Calculated properties

Task: estimate the DFT (r2SCAN) result for Al$_2$CoLa$_8$ (space group #12).
Answer: states at the Fermi level 0.92 per eV per atom

Q: What does DFT (r2SCAN) give for Pt$_3$Rh$_3$Ta$_2$ (space group #47)?
A: The states at the Fermi level is 0.48 per eV per atom.